DFT results

AlLuY₂O₆ (R3̄), +2% biaxial strain in the (10-10) plane, other dimensions held; DFT-r2SCAN; elastic strain energy: 9.837 meV/atom; direction-averaged in-plane stress σip (positive for tension): 6.232 GPa
MoTiTa₂Si₄ (Pmm2), +0.5% uniaxial strain along [010]; SevenNet-l3i5 (machine-learned potential); elastic strain energy: 0.154 meV/atom; uniaxial stress (tension positive): 0.656 GPa
ScMnPt2 (P4/mmm), -3.6% biaxial strain in the (001) plane; SevenNet-0 (machine-learned potential); elastic strain energy: 16.56 meV/atom; direction-averaged in-plane stress σip (positive for tension): -5.377 GPa
CaCu₂GeTe₄ (I4̄2m), -1.6% biaxial strain in the (100) plane; DFT-PBEsol; elastic strain energy: 1.310 meV/atom; direction-averaged in-plane stress σip (positive for tension): -0.445 GPa
La2PtPdP2 (P-6m2), -2% biaxial strain in the (0001) plane; DFT-PBEsol (remark: doubtful); elastic strain energy: 13.95 meV/atom
Ga₂ZnGeN₄ (I4̄2m), +1.5% biaxial strain in the (001) plane; DFT-r2SCAN; elastic strain energy: 3.873 meV/atom; direction-averaged in-plane stress σip (positive for tension): 3.607 GPa
zinc-blende beryllium selenide, -1.6% biaxial strain in the (110) plane; DFT-r2SCAN; elastic strain energy: 5.309 meV/atom; direction-averaged in-plane stress σip (positive for tension): -3.070 GPa
wurtzite indium arsenide, +6.75% shear strain between [0001] and [1-100]; DFT-r2SCAN; elastic strain energy: 9.349 meV/atom; stress in shear: 1.550 GPa
CdZnSeTe (R3m), -0.8% biaxial strain in the (10-10) plane; Stillinger-Weber (force field); elastic strain energy: 1.150 meV/atom; direction-averaged in-plane stress σip (positive for tension): -0.824 GPa
AlGaNAs (P222₁), +1% biaxial strain in the (010) plane; DFT-PBEsol; elastic strain energy: 1.439 meV/atom; direction-averaged in-plane stress σip (positive for tension): 1.363 GPa
ZrPtGa (P63/mmc), +1.5% uniaxial strain along [11-20]; DFT-r2SCAN (remark: doubtful); elastic strain energy: 2.677 meV/atom
ZnMg₃O₄ (P3m1), +2% uniaxial strain along [0001]; PET-MAD-S 1.6 (machine-learned potential); elastic strain energy: 2.633 meV/atom; uniaxial stress (tension positive): 3.564 GPa